When ScZrSi2P2 [P4mm] is calculated with r2SCAN+SOC, the volume of the unit cell is 103.8 Å³ and the number of formula units Z is 1.

When Al2WO6 [P-31m] is calculated with DFT-HSE06, the unit cell volume is 83.16 Å³ and the number of atoms in the cell is 9.

We ran r2SCAN+rVV10 on BaYTe₂ (barium yttrium telluride) [R3m] and found that its unit cell volume (hexagonal axes, 12 atoms) is 419.0 Å³.

We ran DFT-r2SCAN on Zr₃Si (zirconium silicide) [Pm3̄m] and found that its unit cell volume (Z = 1) is 79.72 Å³.

When ordered Ba₀.₅Sr₀.₂₅Ca₀.₂₅ [Imm2] is calculated with PET-OMAD-S (machine-learned potential), the unit cell volume is 407.3 Å³, the number of atoms in the cell is 8 and the volume per atom is 50.91 Å³.

We ran DFT-r2SCAN on Cu2W4O13 [Cc] and found that its conventional cell volume is 997.1 Å³ and its number of formula units Z is 4.

When Mg₃Mo₂Al₁₈ intermetallic [Fd3̄m] is calculated with DFT-r2SCAN, the unit cell volume (184 atoms) is 3089 Å³.

We ran r2SCAN+rVV10 on HgInGaSe₂ (mercury indium gallium selenide) [P3m1] and found that its unit cell volume is 141.8 Å³ and its number of formula units Z is 1.

We ran DFT-PBEsol on NaCl-type InAs and found that its unit cell volume is 180.7 Å³ and its number of atoms in the cell is 8.

When ZrIr₂Zn intermetallic [P4/mmm] is calculated with BEEF-vdW, the conventional cell volume is 63.96 Å³ and the number of formula units Z is 1.

We ran DFT-HSE06 on KTaWO₆ (potassium tantalum tungsten oxide) [Cc] and found that its unit cell volume (36 atoms) is 527.4 Å³ and its volume per atom is 14.65 Å³.

When CsKRhF₆ (cesium potassium rhodium fluoride) [P3m1] is calculated with DFT-PBEsol, the volume of the unit cell is 156.1 Å³ and the number of atoms in the cell is 9.

When BiAl₂Se₄ (bismuth aluminum selenide) [P4/nnc] is calculated with HSE06+D3, the unit-cell volume (28 atoms) is 706.2 Å³ and the volume per atom is 25.22 Å³.

When CoPtF₆ (cobalt platinum fluoride) [R3̄] is calculated with DFT-PBEsol, the volume of the conventional unit cell (hexagonal axes, Z = 3) is 296.4 Å³ and the volume per atom is 12.35 Å³.

We ran DFT-PBEsol on cubic perovskite CsCdF₃ [Pm3̄m] and found that its volume of the unit cell (5 atoms) is 88.55 Å³.

We ran MACE-MPA-0 (machine-learned potential) on InAl₅N₆ (indium aluminum nitride) [Cm] and found that its unit cell volume is 274.7 Å³, its number of formula units Z is 2 and its volume per atom is 11.45 Å³.